First-principles data

1. LiSrCuCl₃F₃ [P1]: r2SCAN+D4 (remark: not the ground state; doubtful: the cell and its end members may not have kept one structure) mixing energy relative to LiSrCuF₆ and LiSrCuCl₆ in the P312 structure 4.464 meV per atom